First-principles data

crystal	space group	system	functional	result
dicopper oxide	P21/m, No. 11	(120) face, terminated by half a plane of Cu, with O beneath	r2SCAN	perpendicular relaxation of the outermost copper atoms away from the slab's central plane -1.69 Å
cubic SrSnO3	Pm-3m	(210) surface, ending in half a plane of SrO over SnO2	r2SCAN	perpendicular relaxation of the outermost strontium atoms away from the slab's central plane -0.22 Å; perpendicular relaxation of the outermost oxygen atoms away from the slab's central plane -0.18 Å
Sr4(CN2)N2	Pnma, No. 62	(001) face, Sr-terminated, with Sr and N beneath	r2SCAN	perpendicular relaxation of the outermost strontium atoms away from the slab's central plane -0.04 Å
sodium tetrafluoroaluminate	Cmcm, No. 63	(010) face, Na-terminated, with 2 F beneath	r2SCAN	perpendicular relaxation of the outermost sodium atoms away from the slab's central plane -0.38 Å
Ag2BeSnSe4	I-42m, No. 121	(001) face, terminated by half a plane of Ag, with 2 Se beneath	r²SCAN+rVV10	perpendicular relaxation of the outermost silver atoms away from the slab's central plane -1.12 Å
HfGeS	P4/nmm, No. 129	(100) face, terminated by half a plane of HfGeS, with HfGeS beneath	r2SCAN	perpendicular relaxation of the outermost hafnium atoms away from the slab's central plane -0.50 Å; perpendicular relaxation of the outermost sulfur atoms away from the slab's central plane -0.01 Å; perpendicular relaxation of the outermost germanium atoms away from the slab's central plane 0.06 Å
MgPSeS2	C2/m, No. 12	(001) face, Se-terminated, with 2 S beneath	r²SCAN+rVV10	perpendicular relaxation of the outermost selenium atoms away from the slab's central plane 0.03 Å
rhodonite (MnSiO3)	P-1	(01-1) surface, ending in half a plane of O over Mn (out of MnO), O (out of MnO), half a plane of O and Si	r²SCAN+U	perpendicular relaxation of the outermost oxygen atoms away from the slab's central plane 0.04 Å
EuRu2Si2	I4/mmm, No. 139	(103) face, Ru-terminated, with Si beneath	r2SCAN	perpendicular relaxation of the outermost ruthenium atoms away from the slab's central plane -0.13 Å
Sc3AsTe	P21/m, No. 11	(001) face, Sc-terminated, with Te beneath	r2SCAN	perpendicular relaxation of the outermost scandium atoms away from the slab's central plane -0.25 Å
Ba3CaRu2O9	P-3m1, No. 164	(01-12) face, terminated by half a plane of O, with BaRu beneath	r2SCAN	perpendicular relaxation of the outermost oxygen atoms away from the slab's central plane 0.45 Å
magnesium tetraphosphide	P21/c, No. 14	(010) face, P-terminated, with P beneath	r2SCAN	perpendicular relaxation of the outermost phosphorus atoms away from the slab's central plane -0.89 Å